Computed values

compound; symmetry; theory; result; expt.
BaSr5As4; C2/m; r2SCAN+rVV10; "DOS effective mass md* of the conduction band 0.83 m_e; effective DOS Nc (T = 300 K) 1.9e+19 cm⁻³; ΔE to next CB 1.03 eV; effective mass of holes 0.41 m_e; m*_DOS,h 1.3 m_e; effective density of states for holes at T = 300 K 3.8e+19 cm⁻³"; -
AgBiS2; I41/amd, No. 141; r²SCAN; "DOS effective mass md* of the conduction band 1.3 m_e; effective DOS Nc (T = 300 K) 3.8e+19 cm⁻³; ΔE to next CB 0.00 eV; effective mass of holes 0.45 m_e; m*_DOS,h 2.8 m_e; effective density of states for holes at T = 300 K 1.2e+20 cm⁻³"; -
SrCuPaS4; P21/m; r²SCAN; "DOS effective mass md* of the conduction band 15 m_e; effective DOS Nc (T = 300 K) 1.5e+21 cm⁻³; ΔE to next CB 0.00 eV; effective mass of holes 0.72 m_e; m*_DOS,h 2.2 m_e; effective density of states for holes at T = 300 K 8.4e+19 cm⁻³"; -
V(PO4)Cl; C2/c, No. 15; r2SCAN+U; "DOS effective mass md* of the conduction band 5.4 m_e; effective DOS Nc (T = 300 K) 3.1e+20 cm⁻³; energy distance to the next-lowest conduction band with the same spin orientation 0.00 eV; effective mass of holes 6.7 m_e; m*_DOS,h 11 m_e; effective density of states for holes at T = 300 K 9.6e+20 cm⁻³"; -
LiBaNpSe3; Cmcm, No. 63; r2SCAN+rVV10; "DOS effective mass md* of the conduction band 0.28 m_e; effective DOS Nc (T = 300 K) 3.7e+18 cm⁻³; energy distance to the next-lowest conduction band with the same spin orientation 0.63 eV; absolute energy difference between the majority- and minority-spin conduction band edges 0.35 eV; effective mass of holes 2.3 m_e; m*_DOS,h 1.6 m_e"; -
AcAu3Sc4O12; Im-3, No. 204; r²SCAN; "DOS effective mass md* of the conduction band 3.0 m_e; effective DOS Nc (T = 300 K) 1.3e+20 cm⁻³; ΔE to next CB 0.00 eV; effective mass of holes 1.7 m_e; m*_DOS,h 8.9 m_e; effective density of states for holes at T = 300 K 6.7e+20 cm⁻³"; -
KLi3B4O8; R-3, No. 148; r²SCAN; "DOS effective mass md* of the conduction band 0.76 m_e; effective DOS Nc (T = 300 K) 1.6e+19 cm⁻³; ΔE to next CB 1.06 eV; effective mass of holes 12 m_e; m*_DOS,h 12 m_e; effective density of states for holes at T = 300 K 1.1e+21 cm⁻³"; -
AmI2; P21/c, No. 14; r2SCAN+rVV10; "DOS effective mass md* of the conduction band 0.68 m_e; effective DOS Nc (T = 300 K) 1.4e+19 cm⁻³; energy distance to the next-lowest conduction band with the same spin orientation 0.08 eV; absolute energy difference between the majority- and minority-spin conduction band edges 0.85 eV; effective mass of holes 15 m_e; m*_DOS,h 11 m_e"; -
Rb3AlBi2; Ibam, No. 72; r2SCAN+rVV10; "DOS effective mass md* of the conduction band 0.11 m_e; effective DOS Nc (T = 300 K) 8.7e+17 cm⁻³; ΔE to next CB 1.14 eV; effective mass of holes 1.0 m_e; m*_DOS,h 2.0 m_e; effective density of states for holes at T = 300 K 7e+19 cm⁻³"; -
ZrTiRh2Bi2; Pm; r²SCAN; "DOS effective mass md* of the conduction band 2.2 m_e; effective DOS Nc (T = 300 K) 8.3e+19 cm⁻³; ΔE to next CB 0.00 eV; effective mass of holes 0.72 m_e; m*_DOS,h 2.0 m_e; effective density of states for holes at T = 300 K 6.9e+19 cm⁻³"; -
Sr3Lu(BO3)3; R-3, No. 148; r²SCAN; "DOS effective mass md* of the conduction band 0.49 m_e; effective DOS Nc (T = 300 K) 8.7e+18 cm⁻³; ΔE to next CB 0.52 eV; effective mass of holes 8.5 m_e; m*_DOS,h 16 m_e; effective density of states for holes at T = 300 K 1.6e+21 cm⁻³"; -
RaAm(PO4)2; C2/c, No. 15; r²SCAN; "DOS effective mass md* of the conduction band 6.5 m_e; effective DOS Nc (T = 300 K) 4.1e+20 cm⁻³; energy distance to the next-lowest conduction band with the same spin orientation 0.00 eV; absolute energy difference between the majority- and minority-spin conduction band edges 2.09 eV; effective mass of holes 14 m_e; m*_DOS,h 9.1 m_e"; -
trigonal Se; P3121, No. 152; r2SCAN+rVV10; "DOS effective mass md* of the conduction band 0.38 m_e; effective DOS Nc (T = 300 K) 5.8e+18 cm⁻³; ΔE to next CB 1.69 eV; effective mass of holes 0.41 m_e; m*_DOS,h 3.2 m_e; effective density of states for holes at T = 300 K 1.5e+20 cm⁻³"; hole mass 1.4 m_e (trigonal, density-of-states)
RbMgScF6; Imma; r²SCAN; "DOS effective mass md* of the conduction band 2.1 m_e; effective DOS Nc (T = 300 K) 7.5e+19 cm⁻³; ΔE to next CB 0.02 eV; effective mass of holes 17 m_e; m*_DOS,h 11 m_e; effective density of states for holes at T = 300 K 9.1e+20 cm⁻³"; -
MgNiSiO4; Pnma, No. 62; r2SCAN+U; "DOS effective mass md* of the conduction band 12 m_e; effective DOS Nc (T = 300 K) 1.1e+21 cm⁻³; energy distance to the next-lowest conduction band with the same spin orientation 0.00 eV; effective mass of holes 8.8 m_e; m*_DOS,h 13 m_e; effective density of states for holes at T = 300 K 1.2e+21 cm⁻³"; -